Computed values

r2SCAN+rVV10 run on tetragonal ZnIn₂Te₄ (100) on cubic InP (100), fit 2 finished: work of separation = 1.23 J/m², shortest distance across = 2.29 Å, interface dipole = 0.480 eV
r2SCAN with HSE06 band edges run on CaAgP (P-62m), Cr on Ca's site finished: transition level above valence band (0/-1) = 0.12 eV, transition level below conduction band (0/-1) = 0.04 eV
DFT (r2SCAN) run on Ga₃Na₄Si₃O₁₂Br (P4̄3n, #218) finished: mean phonon frequency (Na) = 188 cm-1, mean phonon frequency (Ga) = 259 cm-1, mean phonon frequency (Si) = 595 cm-1, mean phonon frequency (O) = 501 cm-1, mean phonon frequency (Br) = 77 cm-1
PET-OMat-S (machine-learned potential) run on SnGe4SiN8 (R3m) finished: lowest optical phonon at the zone centre (negative if imaginary) = 117.9 cm⁻¹, mean lattice thermal conductivity at 300 K = 19.45 W/(m K), lattice thermal conductivity across the c axis at 300 K = 17.93 W/(m K), lattice thermal conductivity along the c axis at 300 K = 22.47 W/(m K), mean lattice thermal conductivity at 300 K with a single isotope of each element = 20.56 W/(m K)
rVV10 run on W₂Se₃Te (Cm, #8) (remark: doubtful: it relaxed to a cell whose proportions differ from the given one's by over 8%) finished: volume = 22.8 Å³/atom
G0W0 with spin-orbit coupling run on Nb₂Mg₄O₉ (P3̄c1, #165) finished: computed band gap = 6.06 eV
DFT (r2SCAN) run on PtHf₆C₄ (C2/m, #12) finished: shear modulus = 110 GPa, Young's modulus = 276 GPa
r2SCAN+rVV10 run on SbPS4 (P-1), (010) surface finished: surface energy = 0.13 J/m2
r2SCAN+rVV10 run on Zn2(O2)F4 (C2/m) finished: bulk over shear modulus = 2.15, longitudinal sound speed = 3.32 km/s, transverse sound speed = 1.78 km/s, mean sound speed = 1.99 km/s, Debye temperature = 239 K, minimum lattice thermal conductivity = 0.63 W/(m K)
HSE06+SOC run on GaY₃C (Pm3̄m, #221), hole transport finished: highest power factor over relaxation time (300 K) = 6.8 ×10¹⁰ W/(m K² s), highest power factor over relaxation time (600 K) = 22 ×10¹⁰ W/(m K² s), highest power factor over relaxation time (900 K) = 33 ×10¹⁰ W/(m K² s)
r2SCAN+rVV10 run on orthorhombic BaAg₂ (011) on cubic TaN (100), fit 2 finished: work of separation = 1.11 J/m², shortest distance across = 2.38 Å, contact potential = -0.787 eV
RPA+ on r2SCAN's orbitals run on HfSiO4, S migration by the vacancy mechanism, zircon-type, on O's site, paired with a vacancy of O, charge +2 (remark: this method missed its lab check) finished: migration barrier (in all three dimensions) = 2.52 eV